First-principles data

PBE gives LaSi2TaO8 in I-4m2 a unit-cell volume of 289.8 Å³ and a number of formula units Z of 2.
r²SCAN predicts that Ag2BeSiO4 in Pca21 has a unit-cell volume of 710.4 Å³ and a number of atoms in the cell of 64.
PBEsol gives rock salt aluminum arsenide in Fm-3m a unit-cell volume of 144.8 Å³ and a number of atoms in the cell of 8.
r2SCAN+rVV10 gives Ca4SiBr4 in C2/m a unit-cell volume of 540.9 Å³ and a number of formula units Z of 2.
r2SCAN+U gives Na2CoPO4F in P63/m a unit-cell volume of 624.2 Å³ and a number of formula units Z of 6.
r²SCAN predicts that LaFe4Si12 in Im-3 has a unit-cell volume of 572.6 Å³, a number of atoms in the cell of 34 and a volume per atom of 16.84 Å³.
r²SCAN predicts that FeZrH4 in Cmc21 has a unit-cell volume of 173.5 Å³, a number of atoms in the cell of 24 and a volume per atom of 7.230 Å³.
SOGGA gives In5Pd8Ni in Amm2 a unit-cell volume (28 atoms) of 444.6 Å³.
PBE gives W2VSi4Ge2 in Cm a unit-cell volume (Z = 2) of 253.4 Å³ and a volume per atom of 14.08 Å³.
r²SCAN gives GaMo3C2 in P-6m2 a unit-cell volume of 948.5 Å³ and a number of formula units Z of 13.
MACE-MPA-0 (machine-learned potential) gives Co6ZrSi6 in P6/mmm a unit-cell volume of 156.7 Å³, a number of atoms in the cell of 13 and a volume per atom of 12.05 Å³.
r2SCAN+rVV10 predicts that K2NiF4-type rubidium tetrafluorozincate has a unit-cell volume of 228.5 Å³ and a number of atoms in the cell of 14.
r²SCAN predicts that AuPt3UTh in P-4m2 has a unit-cell volume of 251.8 Å³, a number of atoms in the cell of 12 and a volume per atom of 20.98 Å³.
r2SCAN+rVV10 predicts that Zr2UK2Te6 in C2/m has a unit-cell volume of 772.6 Å³ and a number of formula units Z of 2.
r²SCAN gives GaNiTi4C2 in P-6m2 a unit-cell volume of 103.0 Å³ and a number of formula units Z of 1.
CHGNet 0.3.0 (machine-learned potential) gives Al7ScN8 in P3m1 a unit-cell volume of 177.2 Å³ and a number of formula units Z of 1.
r²SCAN predicts that PdNi2Co3FeMn in P-1 has a unit-cell volume of 95.23 Å³, a number of atoms in the cell of 8 and a volume per atom of 11.90 Å³.
PET-OMat-S (machine-learned potential) gives PdRb2N2O4Cl2 in Cmce a unit-cell volume of 965.6 Å³ and a number of atoms in the cell of 44.
PBEsol gives rubidium hexaiodoplatinate (Rb2PtI6) in Fm-3m a unit-cell volume of 1384 Å³ and a number of formula units Z of 4.
N12 gives Zr2Hf4S3 in P-1 a unit-cell volume of 169.4 Å³ and a number of atoms in the cell of 9.
r²SCAN predicts that Pd4SbAs in Cmc21 has a unit-cell volume of 399.1 Å³ and a number of atoms in the cell of 24.
PET-OMat-S (machine-learned potential) gives calcium metavanadate (CaV2O6) in C2/m a unit-cell volume of 285.8 Å³ and a number of formula units Z of 2.
MACE-MPA-0 (machine-learned potential) gives Nb3TaC3 in R3m a unit-cell volume (hexagonal axes) of 263.1 Å³, a number of formula units Z of 3 and a volume per atom of 12.53 Å³.
PBEsol gives Y8TeSeS6 in Immm a unit-cell volume of 695.0 Å³ and a number of formula units Z of 2.
HSEsol predicts that FeCu7 in I4/mmm has a unit-cell volume of 187.8 Å³ and a number of formula units Z of 2.
HSE06 predicts that Y2Cu2Te in P-6m2 has a unit-cell volume of 117.2 Å³ and a number of atoms in the cell of 5.
PET-OMat-S (machine-learned potential) predicts that LuMg3Te4 in Cmmm has a unit-cell volume of 441.9 Å³ and a number of formula units Z of 2.
HSE06 predicts that double perovskite lanthanum cobalt manganite in P21/c has a unit-cell volume of 235.0 Å³, a number of atoms in the cell of 20 and a volume per atom of 11.75 Å³.
r²SCAN predicts that CsMn2P2 in I4/mmm (remark: doubtful: the run may have ended in a false, metastable or unconverged electronic or spin state) has a unit-cell volume (Z = 2) of 214.5 Å³ and a volume per atom of 21.45 Å³.
r²SCAN predicts that breithauptite (nickel antimonide) in P63/mmc has a unit-cell volume of 68.47 Å³ and a number of formula units Z of 2.
PBEsol predicts that Co3Fe4 in R-3m has a unit-cell volume (hexagonal axes, Z = 3) of 230.9 Å³.
PBE gives TiSnSr2O6 in Fm-3m a unit-cell volume of 519.4 Å³ and a number of atoms in the cell of 40.